Calculated properties

According to r2SCAN+SOC, C15 Laves phase BaPd2 (remark: The undoped crystal's own electrons and holes change the coefficient by 10 μV/K or more up to 10²⁰ per cm³ at 300 K, up to 10²⁰ at 600 K and up to 10²¹ at 900 K, and the second set's often at heavier doping and lower temperature too. Those values, of which some even have their sign reversed, hang on the overlap, and on giving electrons and holes the same relaxation time. HSE06 gives these bands no gap) has a undoped carriers of each sign (300 K) of 4e+20 per cm³, a undoped carriers of each sign (600 K) of 4.7e+20 per cm³ and a undoped carriers of each sign (900 K) of 5.6e+20 per cm³. According to r2SCAN with HSE06 band edges, Al on Zn's site in CdZn4Se5 in R3m (site 3a at 0 0 0.2) has a transition level above valence band (+1/0) of 1.89 eV and a transition level below conduction band (+1/0) of 0.02 eV.